Computed values

r2SCAN gives LaLiTe₂ [R3̄m] a volume per atom of 32.1 Å³/atom.
r²SCAN+U predicts that AlMnRbF₆ [Imma] has a mass per unit volume of 3.55 g/cc.
PBEsol predicts that SnO2 [P42/nmc] has a lowest ω_opt(Γ) (< 0 if imaginary) of -30.39 cm^-1.
r2SCAN predicts that Th₂N₂Se [P3̄m1] has an average electron effective mass of 0.62 m0.
r2SCAN gives Rb2NaAgH4 [I-4] a mass per unit volume of 3.30 g/cc and an E_coh per atom of 2.02 eV/atom.
PBEsol predicts that CsCl-type HgCa (wavelength: 633, thickness: 10) has a minimum principal-axis plasma energy ħω_p,min of 6.41 eV, a middle principal plasma frequency normalised by the highest of 1, a reflectance at 633 nm of 69 %, a localized surface plasmon resonance quality factor −ε1/ε2 at 633 nm of 1.22, a color coordinate L* of 82 and a redness (a*) of 3.
PBEsol predicts that NaH [Fm-3m] has a polycrystalline shear modulus in the Voigt-Reuss-Hill approximation of 20.41 GPa, a Young's modulus (Voigt–Reuss–Hill average) of 47.76 GPa, a second-order elastic constant C11 of 47.54 GPa, a second-order elastic constant C12 of 12.40 GPa, a second-order elastic constant C44 of 22.56 GPa and an ω_max(Γ) of the simulation cell of 840.2 cm^-1.
band alignment in G0W0 (on r²SCAN's bands) gives a (102) slab of zinc aluminum selenide (ZnAl₂Se₄) [I4̄] (atoms: as cut) a surface G₀W₀ ionisation potential (IP) of 6.93 eV and a surface electron affinity from one-shot GW of 2.96 eV.